Calculated properties

Formula	Space group	Theory	Inverse volume compressibility [GPa]
Y3AsS6	Cmc21	r²SCAN	46.7
CdSnSbP	I2_12_12_1	r2SCAN+rVV10	53.3